{"formula": "fergusonite GdNbO4", "xc": "r2SCAN", "conventional cell volume (Z = 4) [Å³]": 304.8}
{"formula": "Sr3B2S6", "sg": "C2/c", "xc": "r2SCAN+rVV10", "unit cell volume (44 atoms) [Å³]": 1012, "volume per atom [Å³]": 22.99}